Simulation summary

* zinc-blende BP (space group F-43m), ε_[111] = +1%, uniaxial: LDA energy relative to the unstrained cell 1.445 meV/atom, uniaxial stress, positive in tension 4.145 GPa
* KInSiTe4 (space group I-4): r²SCAN density 4.34 g/cm³, energy above competing phases 17 meV/atom, cohesive energy 2.97 eV/atom